With r2SCAN+rVV10+SOC, we obtain for Li2SnI6 [R-3] a unit cell volume (hexagonal axes) of 924.5 Å³ and a number of atoms in the cell of 27.
Calculations on Ti2ZrC [P63/mmc] with HSE06 yield a unit cell volume of 123.7 Å³ and a number of formula units Z of 2.
With PET-OMAD-S (machine-learned potential), we obtain for CuLiO [I4/mmm, tetragonal] a volume of the unit cell of 267.4 Å³ and a number of atoms in the cell of 24.
With PBEsol, we obtain for Ti4AuCu [P4/mmm] a unit cell volume (Z = 1) of 94.15 Å³ and a volume per atom of 15.69 Å³.